First-principles data

crystal  space group  functional  result
intermetallic TaTi2Ni6Al3  Immm, #71  PBEsol  volume of the conventional unit cell 302.2 Å³; number of atoms in the cell 24
MoZr2TiSi8 (molybdenum zirconium titanium silicide)  Amm2, #38  r2SCAN  volume of the conventional unit cell (24 atoms) 369.4 Å³
Na3Li2AlF9  P-3m1  r2SCAN  volume of the conventional unit cell (15 atoms) 158.8 Å³; volume per atom 10.59 Å³
C4H8N10O8  P-1, #2  PET-MAD-S 1.6+D3(BJ) (machine-learned potential)  volume of the conventional unit cell 286.2 Å³; number of atoms in the cell 30; volume per atom 9.539 Å³
ZrAuCd2  P4/mmm  OFR2  volume of the conventional unit cell 78.98 Å³; number of formula units Z 1; volume per atom 19.75 Å³
MgZn2Se3 (magnesium zinc selenide)  Imm2, #44  r2SCAN  volume of the conventional unit cell (12 atoms) 286.3 Å³
Sr2NiPdTe4  C2/m  PBEsol  volume of the conventional unit cell 467.9 Å³; number of atoms in the cell 16
Ba2ZrFeO6  Fm-3m  HSE06  volume of the conventional unit cell 535.8 Å³; number of formula units Z 4
SnGeO4  I-4, #82  MACE-MPA-0 (machine-learned potential)  volume of the conventional unit cell 238.7 Å³; number of formula units Z 2; volume per atom 19.89 Å³
RbBr2F11  I4/mcm, #140  r2SCAN  volume of the conventional unit cell 1078 Å³; number of atoms in the cell 56; volume per atom 19.25 Å³
SnPt4S7Se3  P3m1, #156  r2SCAN+D3(BJ)  volume of the conventional unit cell 301.5 Å³; number of atoms in the cell 15
Na2Zn(OH)4  P2_1/c, #14  r2SCAN  volume of the conventional unit cell 418.4 Å³; number of formula units Z 4
rocksalt SnTe  Fm-3m, #225  PBE  volume of the conventional unit cell 261.4 Å³; number of atoms in the cell 8
Rb2AuInI6 (rubidium gold indium iodide)  C2/m, #12  r2SCAN+rVV10  volume of the conventional unit cell (20 atoms) 817.4 Å³; volume per atom 40.87 Å³
intermetallic BaLaZnTl  F-43m, #216  r2SCAN  volume of the conventional unit cell (16 atoms) 521.9 Å³
Ga4PAs2Sb  I-4, #82  GFN1-xTB (tight binding)  volume of the conventional unit cell 395.9 Å³; number of formula units Z 2